DFT results

crystal & space group & functional & remark & result \\
\hline
CdPb$_{2}$SnTe$_{4}$ & P$\bar{1}$ & DFT-PBEsol & - & unit-cell volume 499.7 Å³; number of atoms in the cell 16 \\
STa & P6$_{3}$/mmc & PET-OMat-S (machine-learned potential) & - & conventional cell volume (4 atoms) 61.47 Å³ \\
CaTe$_{5}$Ti$_{2}$ & C2/m & DFT-r2SCAN & - & unit cell volume (160 atoms) 4725 Å³; volume per atom 29.53 Å³ \\
SrLaVO4 & Cmcm & MACE-MPA-0 (machine-learned potential) & - & unit cell volume 390.4 Å³; number of formula units Z 4; volume per atom 13.94 Å³ \\
Cs$_{6}$F$_{8}$TeZr & Fm$\bar{3}$m & r2SCAN+rVV10 & - & volume of the unit cell 1683 Å³; number of formula units Z 4 \\
CdSSe$_{4}$Zn$_{4}$ & I$\bar{4}$m2 & DFT-PBEsol & - & unit-cell volume (20 atoms) 454.8 Å³ \\
BiF$_{3}$ & Cmcm & rev-vdW-DF2 & doubtful: two programs disagree under rev-vdW-DF2 & volume of the unit cell (Z = 4) 218.4 Å³; volume per atom 13.65 Å³ \\
BiSb$_{3}$SeTe$_{5}$ & P1 & PBE+D3(BJ) & - & unit cell volume 310.4 Å³; number of atoms in the cell 10; volume per atom 31.04 Å³ \\